Simulation summary

Mg6Se5S (P-62m, No. 189); r²SCAN+D4; calculated band-gap energy: 3.3 eV
NaLi2MoF6 (R-3), +3% uniaxial strain along [0001]; PBEsol+SOC; maximum local spin moment: 2.537 Bohr magnetons; maximum magnitude of the site-projected orbital moment: 0.068 Bohr magnetons